First-principles data

1. HfNbAs in P4/nmm: r2SCAN conventional cell volume 107.9 Å³, number of atoms in the cell 6
2. K2SbNbO6 in Fm-3m: MACE-MPA-0 (machine-learned potential) conventional cell volume 524.3 Å³, number of atoms in the cell 40, volume per atom 13.11 Å³
3. InGa4N5 in R3m: SevenNet-0 (machine-learned potential) conventional cell volume (hexagonal axes) 376.7 Å³, number of atoms in the cell 30, volume per atom 12.56 Å³
4. LaWB4 in Cmmm: PBEsol conventional cell volume (24 atoms) 271.7 Å³
5. FeSeS in Pmn21: PBEsol conventional cell volume 86.69 Å³, number of atoms in the cell 6
6. Al3Ni2 in R-3m: PET-OMat-S (machine-learned potential) conventional cell volume (hexagonal axes) 204.1 Å³, number of formula units Z 3
7. Ti3VZnAlC2 in Cm: PBEsol conventional cell volume 415.7 Å³, number of formula units Z 4, volume per atom 12.99 Å³
8. MgAuIn in F-43m: PET-OMAD-S (machine-learned potential) conventional cell volume 265.8 Å³, number of formula units Z 4, volume per atom 22.15 Å³